Researchers measured Ca3NbGa3Si2O14 (langasite type, P321, Z = 1, single crystal, colorless crystal, neutron diffraction) and found that its unit-cell volume is 282.4 Å³, or 12.28 Å³ per atom. Researchers measured BaTiO3 (cubic perovskite, Pm-3m, Z = 1, high-temperature paraelectric phase) and found that its unit-cell volume is 64 Å³, or 12.80 Å³ per atom.